Calculated properties

We ran PBEsol on monoclinic Cu$_2$HfS$_3$ (P2$_1$/m, no. 11) and found that its cell volume V (Z = 2) is 219.6 Å³.
When monoclinic La$_2$YF$_3$Br$_6$ (C2/m, no. 12) is calculated with rev-vdW-DF2, the cell volume is 726.8 Å³ and the number of formula units Z is 2.
We ran r²SCAN on TiMn2B4 (Immm) and found that its unit cell volume (Z = 2) is 119.3 Å³.
When La2CuZnSi2 (Amm2) is calculated with r²SCAN, the unit-cell volume (12 atoms) is 264.9 Å³ and the volume per atom is 22.07 Å³.
When monoclinic Mg$_2$PbZnTe$_4$ (Pm, no. 6) is calculated with HSE06, the volume of the conventional unit cell is 274.0 Å³ and the number of atoms in the cell is 8.
When GeSi2N4 (P21/m) is calculated with PBEsol, the unit-cell volume (Z = 2) is 155.1 Å³.
When monoclinic Ni$_3$In$_2$Bi$_2$ (C2/m, no. 12) is calculated with PET-OMat-S (machine-learned potential), the cell volume V (14 atoms) is 274.4 Å³.
We ran PET-MAD-S 1.6 (machine-learned potential) on orthorhombic PdAg (Fddd, no. 70) and found that its unit cell volume (Z = 8) is 256.7 Å³ and its volume per atom is 16.04 Å³.
We ran r²SCAN on trigonal In$_2$AlAs$_2$Sb (P3m1, no. 156) and found that its cell volume is 172.2 Å³ and its number of atoms in the cell is 6.
When orthorhombic InGaAlP$_3$ (Imm2, no. 44) is calculated with LDA, the unit cell volume is 257.2 Å³ and the number of atoms in the cell is 12.
When hexagonal KAg$_3$BaS$_3$ (P$\bar{6}$c2, no. 188) is calculated with r2SCAN+rVV10, the cell volume V (Z = 2) is 417.9 Å³.
We ran r²SCAN on trigonal W$_2$CuSn (P$\bar{3}$m1, no. 164) and found that its unit cell volume is 1283 Å³ and its number of formula units Z is 18.